First-principles data

| compound | symmetry | method | remark | net moment [μB/formula unit] |
|---|---|---|---|---|
| Ti3NbAl2 | #164 | DFT (PBEsol) | - | 0.00 |
| Mn6FeGaO2 | #225 | MS-B86bl | another spin order may be lower | 22.29 |
| SrCo4O8 | C2/m | r2SCAN+U | - | 0.00 |
| ZrSn2O6 | #31 | r2SCAN meta-GGA | - | 0.00 |
| Li2AuPO4 | #31 | HSE06 hybrid DFT | - | 0.00 |
| BiInO4 | Cmmm | HSEsol | - | 0.00 |
| PdCoGe | #194 | DFT (PBEsol) | not the ground state; doubtful | 0.99 |
| EuMn2As2 | #164 | HSE12s | not the ground state | 17.00 |
| GeRuSiO6 | P-31m | r2SCAN meta-GGA | the magnetic order is undecided | 0.00 |
| NiRh7Pd2 | #5 | HSEsol | another spin order may be lower | 11.50 |
| BiScGeTe4 | Cm | r2SCAN+rVV10 | - | 0.00 |
| CrTa2O6 | #136 | r2SCAN+rVV10 | - | 0.00 |
| ZnAlPSe | #156 | r2SCAN+rVV10 | - | 0.00 |
| Gd2Fe17N3 | #166 | r2SCAN meta-GGA | - | 30.50 |
| Hf3Co8Zn | #160 | r2SCAN meta-GGA | - | 9.44 |
| Sr2MgCu2 | #71 | r2SCAN+rVV10 | the magnetic order is undecided | 0.3 |